First-principles data

At the r²SCAN+rVV10 level, monoclinic LaCaBr$_{4}$ (C2/c) shows an EFG V$_{zz}$ (Ca) of -1.06 ×10²¹ V/m², a quadrupole asymmetry parameter for calcium of 0.14, a Ca quadrupolar coupling constant C$_{Q}$ (absolute value) of 1.05 MHz, a Ca NQR frequency ν$_{NQR}$ (highest line) of 0.224 MHz, an EFG V$_{zz}$ (La) of -7.92 ×10²¹ V/m² and a quadrupole asymmetry parameter for lanthanum of 0.67.
At the DFT-r2SCAN level, ZnAl3 (Pm-3m) shows a real part ε$_{1}$ of the complex permittivity for 633 nm light of -40 and an imaginary dielectric function ε$_{2}$(633 nm) of 43.
At the r²SCAN+U level, Ba3Ti2MoO9 (C2/m) shows an energy above the convex hull of 4 meV per atom and a ρ of 6.34 g/cm³.
At the DFT-r2SCAN level, tetragonal Ga$_{6}$Ag (P4/mmm) shows a shear modulus G of 15.0 GPa, a tensile modulus of 41.8 GPa, a Poisson ratio (ν) of 0.39, a ρ of 6.87 g/cm³, a bulk modulus under hydrostatic loading of 64.8 GPa and a universal elastic anisotropy (A$_{U}$) of 1.6.
According to r²SCAN+rVV10, Te$_{0.71}$Se$_{0.18}$Ge$_{0.11}$ glass (remark: a learned potential made the glass) has a harmonic specific heat at 500 K of 0.219 J g⁻¹ K⁻¹ and a harmonic specific heat at 600 K of 0.219 J g⁻¹ K⁻¹.
According to r²SCAN+rVV10, rhombohedral As$_{2}$Se$_{2}$S (R-3m) has an EFG V$_{zz}$ (S) of 2.99 ×10²¹ V/m², a quadrupole asymmetry parameter for sulfur of 0.00, a S quadrupolar coupling constant C$_{Q}$ (absolute value) of 5.01 MHz and a S NQR frequency ν$_{NQR}$ (highest line) of 2.51 MHz.
At the DFT-r2SCAN level, tetragonal Al$_{2}$TiZr (P4/mmm) shows a σ$_{abs}$/V for a small spherical nanoparticle in water at λ = 400–700 nm of 15 μm²/μm³ and a σ$_{abs}$/V for a small spherical nanoparticle in water at λ = 700–1350 nm of 6.3 μm²/μm³.
According to r²SCAN + SOC, mobile holes (h⁺) in orthorhombic Na$_{2}$SiO$_{3}$ (Cmc2$_{1}$) has a Seebeck coefficient S at T = 900 K and doping concentration 1e+18 cm⁻³ of 862 uV/K, a Seebeck coefficient S at T = 900 K and doping concentration 1e+19 cm⁻³ of 664 uV/K, a Seebeck coefficient S at T = 900 K and doping concentration 1e+20 cm⁻³ of 465 uV/K and a Seebeck coefficient S at T = 900 K and doping concentration 1e+21 cm⁻³ of 266 uV/K.